r2SCAN gives Sr2LaAg6 (P6/mmm) a V/N of 26 A^3/atom. rev-vdW-DF2 predicts that MgAl2Te4 (R-3m) has a V/N of 31 A^3/atom. PET-MAD-S 1.6 (machine-learned potential) predicts that CaLaRu2Sn2 (P4mm) has a V/N of 25 A^3/atom. r2SCAN predicts that Li2MnBr4 (Cmmm) has a V/N of 24 A^3/atom. r2SCAN predicts that Tm2FeAl3 (P63/mmc) has a V/N of 19 A^3/atom. r2SCAN predicts that Cd3ZnSe3Te (Cm) (at p = 1.5 GPa) has a V/N of 28 A^3/atom. PBEsol predicts that Y3PdAl5 (P-62m) has a V/N of 20 A^3/atom. MACE-MPA-0 (machine-learned potential) predicts that Ti4NbCo5 (P4/mmm) (at p = 8 GPa) has a V/N of 13 A^3/atom. PBEsol gives ZrCuPdAl (F-43m) a V/N of 16 A^3/atom. r2SCAN+rVV10 gives Zn4BeS5 (I-4m2) a V/N of 18 A^3/atom. r2SCAN+rVV10 predicts that RbLi2TaSe4 (Ama2) has a V/N of 29 A^3/atom. LDA predicts that HfIn2F8 (C2/m) has a V/N of 16 A^3/atom. HSE06 predicts that CdAsP (I212121) has a V/N of 24 A^3/atom. HSE06 predicts that V2Ta4C3N3 (P3m1) has a V/N of 10 A^3/atom. r2SCAN+rVV10 predicts that CoTh2Br2 (C2/m) has a V/N of 29 A^3/atom. AM05 predicts that Y3BiO (Pm-3m) has a V/N of 21 A^3/atom.